Computed values

compound & symmetry & method & remark & spin Hall conductivity in r2SCAN with the spin along its own flow [ħ/e S/cm] & spin Hall conductivity in r2SCAN [ħ/e S/cm] \\
\hline
PbPa2C & P-3m1 & r²SCAN, intrinsic part, bands filled at 300 K & without its moments & 263 & 26 \\